DFT results

formula & space group & case & functional & result \\
\hline
YCo4Ni8 & C2/m, #12 & neutral yttrium-on-cobalt antisite defect, 26-atom cell & PBEsol+DMFT & highest long-lived on-site d-electron moment in the paramagnetic (PM) phase 0.917 μB; largest equal-time local magnetic moment of any d shell 1.608 μB \\
Mg5Te4Se & P3m1 & - & r2SCAN+rVV10 & largest phonon frequency in the Brillouin zone 319 cm^-1; ωLO,max at Γ 319 cm^-1; average phonon frequency 165 cm^-1; Debye characteristic temperature from the first moment of the phonon spectrum 316 K; width of the largest phonon bandgap 66 cm^-1; phonon zero-point energy EZP 30.7 meV atom⁻¹ \\